Formula	Space group	Case	Method	Remark	Result
PbMg2H6	P4/mmm	-	AM05+SOC	without LO-TO splitting	highest zone-center phonon 1694 cm-1
FeH3	Pm-3m	-	r2SCAN	-	mean Bader charge (Fe) 0.66 e; mean Bader charge (H) -0.22 e
Li2(OH)Cl	Pnma	-	r2SCAN	-	bulk modulus 24 GPa
KNaBa2Sr5Si16	P1, #1	spin-paired calculation	r2SCAN	-	formation energy -0.32 eV/atom
cesium rubidium oxide (CsRb2O)	C2/c, #15	-	r2SCAN+rVV10	-	cohesive energy 2.15 eV/atom; density 2.82 g/cm³
Ga-Al-Bi compound Ga4Al2Bi	C2/m, #12	-	r2SCAN	-	permittivity at 633 nm (ε1) -45; permittivity at 633 nm (ε2) 29
NbNiCd	F-43m	-	MACE-MPA-0 (machine-learned potential)	-	volume 17.9 Å³/atom
cerium plutonium oxide (Ce3PuO7)	Cmcm, #63	-	r2SCAN+U	-	states at the Fermi level per eV per atom of its element (Ce 5d) 0.025; states at the Fermi level per eV per atom of its element (Ce 4f) 3.77; states at the Fermi level per eV per atom of its element (Pu 6d) 0.046; states at the Fermi level per eV per atom of its element (Pu 5f) 0.20; states at the Fermi level per eV per atom of its element (O 2p) 0.028
Ir-Mn compound Ir7Mn2	P-31m, #162	-	PBEsol+DMFT	not the ground state	largest lasting moment of a d shell in the paramagnet 1.842 μB; largest instantaneous moment of a d shell 2.661 μB; mass enhancement of the quasiparticles 2.474
FePO	P21/c	-	PBEsol	without LO-TO splitting	highest zone-center phonon 639 cm-1
Pd5Cu2In	I4/mmm	-	r2SCAN	-	interband ε2 (3 eV) 9.9; interband ε2 (5 eV) 5.5
zinc-blende beryllium telluride	-	ε = +1% along [001], all other strain components zero	vdW-DF3-opt2	-	energy relative to the unstrained cell 0.317 meV/atom; uniaxial stress, positive in tension 1.000 GPa
CsV2OS2	P4/mmm, #123	-	r2SCAN	-	field gradient Vzz (Cs) -6.51 ×10²¹ V/m²; field gradient's asymmetry (Cs) 0.00; quadrupole coupling size (Cs) 0.540 MHz; highest NQR line (Cs) 0.116 MHz; field gradient Vzz (V) 6.83 ×10²¹ V/m²; field gradient's asymmetry (V) 0.29
sodium terbium sulfide (NaTbS2)	R-3m, #166	-	r2SCAN	-	static dielectric constant 12.9
Sr3Te4O11	P-1, #2	-	r2SCAN	-	electron density of states mass 3.0 m_e; effective density of conduction states at 300 K 1.3e+20 per cm³; distance to the next conduction band 0.16 eV; hole mass 6.0 m_e; hole density of states mass 7.8 m_e; effective density of valence states at 300 K 5.5e+20 per cm³
strontium zinc titanium sulfide (Sr2ZnTiS5)	Cmc21, #36	-	r2SCAN	-	energy above hull 50 meV/atom; cohesive energy 4.49 eV/atom; density 3.76 g/cm³